Calculated properties

LiSbP2O7 [C2] / hybrid DFT (HSE06) / theoretical lowest direct bandgap 4.55 eV / theoretical band gap with SOC 4.50 eV
Sr2Ag5Zn5 [Pmmm] / DFT (r2SCAN) / spectral extent of optical hyperbolicity 0.00 eV / mean imaginary dielectric constant ε₂ due to interband transitions at wavelengths of 800 to 2500 nm 30
Au7In8SbSe16 [Pm] / HSEsol / magnetic moment 0.0 μ_B/atom
HfWMn4 [F-43m], at the lattice parameters of TiWMn4 / DFT (r2SCAN) / D(E) averaged from about 0.2 eV below to about 0.2 eV above E_F 1.360 states/eV per atom
Fe3Si [Pm-3n] / DFT (r2SCAN) / mean specific surface energy of the Wulff polyhedron 2.12 J/m2 / flatness of the Wulff polyhedron 1 / elongation of the Wulff shape 1 / degree of sphericity of the equilibrium crystal habit 0.97 / nanoparticle formation energy (size 5 nm) -0.028 eV atom⁻¹
BeCdHgSe3 [P3m1], biaxial ε_∥ = -0.5%, (0001) plane / GLLB-SC / directional harmonic mean hole mass ⟨1/m_h*⟩⁻¹ 0.232 mₑ
IrTa3O9 [P6322] / r²SCANh / static dielectric constant 36
LaMg3Ni8 [R3m] / r²SCAN+SOC / spin magnetization 0.11 T
Ba3CoON2 [P4/mmm] / DFT (r2SCAN) / Curie–Weiss temperature -28 K
NiMnO2F2 [P2/c] / r²SCAN+U and HSE06 / static dielectric constant 9
Cs3CeU2Te6 [C2/m] / r²SCAN+rVV10 / energy above the convex hull 0.0 meV/atom / atomization energy per atom 4.21 eV atom⁻¹ / mass density 5.91 g/cm3 / energy of formation including the spin-orbit interaction -1.374 eV atom⁻¹
V2W4CN5 [P3m1], S atom occupying a N lattice site (site 5 of 5), with 20% sulfur / r²SCAN+SOC / D(E) averaged from about 0.4 eV below to about 0.4 eV above E_F 0.343 states/eV per atom